Q: What does r2SCAN give for Na₃CmF₈ [I4/mmm]?
A: The ΔHf (incl. SOC) is -3.028 eV atom⁻¹ and the N(EF) with SOC is 0.35 per eV per atom.

Task: estimate the r2SCAN result for Cm₃Os₂O₁₀ [P1̄].
Answer: ΔHf (incl. SOC) -2.370 eV atom⁻¹ and N(EF) with SOC 0.11 per eV per atom